With r²SCAN+U, we obtain for CoV₂O₆ [C2/c] an elastic constant C44 of 23.5 GPa, an elastic constant C55 of 34.2 GPa, an elastic constant C66 of 46.6 GPa, an elastic constant C15 of -0.9 GPa, an elastic constant C25 of -6.2 GPa and an elastic constant C35 of -1.6 GPa.
Calculations on Cs₂CaMgAs₂ [P4̄m2] with r²SCAN+rVV10 yield a Ca quadrupolar coupling magnitude of 1.60 MHz, a highest Ca NQR frequency of 0.344 MHz, a zz component of the Mg electric-field-gradient tensor in its principal axis system of 1.01 ×10²¹ V/m², an asymmetry parameter η of the Mg EFG tensor of 0.00, a Mg quadrupolar coupling magnitude of 4.87 MHz and a highest Mg NQR frequency of 1.46 MHz.
With DFT-r2SCAN, we obtain for NiRh₂S₄(111) [Fd3̄m] (outermost layer Rh, subsurface Ni) a work function Φ of 4.43 eV.
With r²SCAN+U, we obtain for LiV₄OF₁₁ [P1] a closest V–O contact distance of 1.80 Å, a closest V–F contact distance of 1.88 Å and a closest Li–F contact distance of 1.98 Å.